DFT results

Cu2GaZn8 in C2/m by r2SCAN meta-GGA -> unit cell volume (22 atoms) 323.2 Å³, volume per atom 14.69 Å³
FeNpO6Zn2 in P-1 by r²SCAN+U -> unit cell volume 118.6 Å³, number of formula units Z 1, volume per atom 11.86 Å³
CdCoF5 in Immm by HSE06 hybrid DFT -> cell volume 201.8 Å³, number of atoms in the cell 14
AlPd2ScSr in I-4m2 by r²SCAN+D3(BJ)-ATM -> unit cell volume 214.7 Å³, number of formula units Z 2